Calculated properties

[r²SCAN] LaNi3Ga4 in P4/mmm: electrons per atom (filled shells, Ga 4s) = 1.1, band centre from the Fermi level (filled shells, Ga 4s) = -6.60 eV, electrons per atom (filled shells, Ga 4p) = 2.2, band centre from the Fermi level (filled shells, Ga 4p) = -3.55 eV
[r2SCAN+rVV10] C6H10Br4FeN2 in P21/m: electrons per atom (filled shells, C 2p) = 2.6, band centre from the valence band top (filled shells, C 2p) = -6.62 eV, electrons per atom (filled shells, Br 4p) = 5.5, band centre from the valence band top (filled shells, Br 4p) = -3.02 eV
[r2SCAN+U] Ba5Ti4TaO15 in Cmmm: electrons per atom (filled shells, Ba 5p) = 5.9, band centre from the Fermi level (filled shells, Ba 5p) = -12.99 eV, electrons per atom (filled shells, Ti 3d) = 2.0, band centre from the Fermi level (filled shells, Ti 3d) = -5.25 eV, electrons per atom (filled shells, Ta 5d) = 2.3, band centre from the Fermi level (filled shells, Ta 5d) = -6.52 eV
[r²SCAN] Ba2HgF6 in Immm: electrons per atom (filled shells, Ba 5p) = 5.9, band centre from the valence band top (filled shells, Ba 5p) = -8.67 eV, electrons per atom (filled shells, Hg 5d) = 10, band centre from the valence band top (filled shells, Hg 5d) = -3.23 eV, electrons per atom (filled shells, F 2p) = 5.8, band centre from the valence band top (filled shells, F 2p) = -1.33 eV
[r²SCAN] Rh7Zn in Fm-3m: electrons per atom (filled shells, Rh 4d) = 8.2, band centre from the Fermi level (filled shells, Rh 4d) = -2.85 eV, electrons per atom (filled shells, Zn 3d) = 10, band centre from the Fermi level (filled shells, Zn 3d) = -6.97 eV
[r²SCAN] Ag2Mo3O10 in C2/m: electrons per atom (filled shells, Ag 4d) = 9.8, band centre from the valence band top (filled shells, Ag 4d) = -1.89 eV, electrons per atom (filled shells, Mo 4d) = 3.3, band centre from the valence band top (filled shells, Mo 4d) = -5.53 eV, electrons per atom (filled shells, O 2p) = 4.8, band centre from the valence band top (filled shells, O 2p) = -3.87 eV
[r²SCAN] Sr3Al4Sn2 in P-62m: electrons per atom (filled shells, Al 3p) = 2.3, band centre from the Fermi level (filled shells, Al 3p) = -2.84 eV, electrons per atom (filled shells, Sn 5s) = 1.5, band centre from the Fermi level (filled shells, Sn 5s) = -7.25 eV, electrons per atom (filled shells, Sn 5p) = 3.5, band centre from the Fermi level (filled shells, Sn 5p) = -1.94 eV
[r²SCAN] Mn2AlSi in Pmmm: electrons per atom (filled shells, Mn 3d) = 5.9, band centre from the Fermi level (filled shells, Mn 3d) = -2.72 eV, electrons per atom (filled shells, Al 3p) = 2.4, band centre from the Fermi level (filled shells, Al 3p) = -4.50 eV, electrons per atom (filled shells, Si 3p) = 3.1, band centre from the Fermi level (filled shells, Si 3p) = -4.66 eV
[r2SCAN+rVV10] K2N2Se in C2/c: electrons per atom (filled shells, K 3p) = 6.0, band centre from the valence band top (filled shells, K 3p) = -13.37 eV, electrons per atom (filled shells, N 2p) = 3.1, band centre from the valence band top (filled shells, N 2p) = -7.57 eV, electrons per atom (filled shells, Se 4p) = 5.3, band centre from the valence band top (filled shells, Se 4p) = -0.25 eV
[r²SCAN] WFeRuZn in F-43m: electrons per atom (filled shells, Zn 3d) = 9.9, band centre from the Fermi level (filled shells, Zn 3d) = -7.38 eV
[r²SCAN] Hf4GeC3 in P63/mmc: electrons per atom (filled shells, Hf 5d) = 2.9, electrons per atom (filled shells, Ge 4s) = 1.4, band centre from the Fermi level (filled shells, Ge 4s) = -8.91 eV, electrons per atom (filled shells, Ge 4p) = 2.9, band centre from the Fermi level (filled shells, Ge 4p) = -3.08 eV, electrons per atom (filled shells, C 2p) = 3.3
[r2SCAN+rVV10] Y3In3TiS8 in R-3m: electrons per atom (filled shells, S 3p) = 4.7, band centre from the Fermi level (filled shells, S 3p) = -3.55 eV
[r²SCAN] Ba2GdPaO6 in Fm-3m: electrons per atom (filled shells, Pa 6d) = 1.7, band centre from the valence band top (filled shells, Pa 6d) = -3.07 eV, electrons per atom (filled shells, Pa 5f) = 1.6, band centre from the valence band top (filled shells, Pa 5f) = -1.83 eV, electrons per atom (filled shells, O 2p) = 4.9, band centre from the valence band top (filled shells, O 2p) = -2.00 eV
[r2SCAN+rVV10] AgGa(IO3)4 in P-1: electrons per atom (filled shells, Ag 4d) = 9.9, band centre from the valence band top (filled shells, Ag 4d) = -0.96 eV, electrons per atom (filled shells, Ga 4s) = 0.5, band centre from the valence band top (filled shells, Ga 4s) = -7.34 eV, electrons per atom (filled shells, Ga 4p) = 0.8, band centre from the valence band top (filled shells, Ga 4p) = -5.31 eV
[r²SCAN] BaBiO3 in R3: electrons per atom (filled shells, O 2p) = 5.1, band centre from the valence band top (filled shells, O 2p) = -2.22 eV
[r²SCAN] Au4Ga4Sn3 in Immm: electrons per atom (filled shells, Sn 5s) = 1.7, band centre from the Fermi level (filled shells, Sn 5s) = -6.47 eV, electrons per atom (filled shells, Sn 5p) = 2.3, band centre from the Fermi level (filled shells, Sn 5p) = -3.64 eV
[r2SCAN+rVV10] C2H2Cl2N2PbS2 in P212121: electrons per atom (filled shells, N 2p) = 3.3, band centre from the valence band top (filled shells, N 2p) = -5.97 eV, electrons per atom (filled shells, H 1s) = 0.6, band centre from the valence band top (filled shells, H 1s) = -8.10 eV, electrons per atom (filled shells, S 3p) = 4.0, band centre from the valence band top (filled shells, S 3p) = -2.85 eV
[r²SCAN] SrY2IrO6 in P2_1/c: electrons per atom (filled shells, Y 4d) = 1.2, band centre from the valence band top (filled shells, Y 4d) = -4.18 eV, electrons per atom (filled shells, Ir 5d) = 6.7, band centre from the valence band top (filled shells, Ir 5d) = -3.27 eV, electrons per atom (filled shells, O 2p) = 5.0, band centre from the valence band top (filled shells, O 2p) = -3.73 eV
[r2SCAN+rVV10] Ag2RuBr4F2 in C2/m: electrons per atom (filled shells, F 2p) = 5.5, band centre from the valence band top (filled shells, F 2p) = -4.45 eV
[r²SCAN] CoRhAs in Pnma: electrons per atom (filled shells, As 4p) = 3.5, band centre from the Fermi level (filled shells, As 4p) = -5.61 eV
[r2SCAN+rVV10] Tl4BiBr7 in C2/m: electrons per atom (filled shells, Tl 6s) = 1.9, band centre from the valence band top (filled shells, Tl 6s) = -3.64 eV, electrons per atom (filled shells, Tl 6p) = 0.8, electrons per atom (filled shells, Bi 6s) = 2.0, band centre from the valence band top (filled shells, Bi 6s) = -9.89 eV, electrons per atom (filled shells, Bi 6p) = 2.0
[r²SCAN] CaYPd8B2 in P6/mmm: electrons per atom (filled shells, Y 4d) = 1.7, band centre from the Fermi level (filled shells, Y 4d) = -2.31 eV, electrons per atom (filled shells, Pd 4d) = 9.3, band centre from the Fermi level (filled shells, Pd 4d) = -3.20 eV, electrons per atom (filled shells, B 2p) = 2.4, band centre from the Fermi level (filled shells, B 2p) = -4.71 eV
[r²SCAN] ZrPt2Ag in I4/mmm: electrons per atom (filled shells, Zr 4d) = 3.0, band centre from the Fermi level (filled shells, Zr 4d) = -3.23 eV, electrons per atom (filled shells, Pt 5d) = 9.0, band centre from the Fermi level (filled shells, Pt 5d) = -3.55 eV, electrons per atom (filled shells, Ag 4d) = 9.7, band centre from the Fermi level (filled shells, Ag 4d) = -5.36 eV
[r²SCAN] Hf2InB2 in Cmmm: electrons per atom (filled shells, B 2p) = 2.5, band centre from the Fermi level (filled shells, B 2p) = -4.53 eV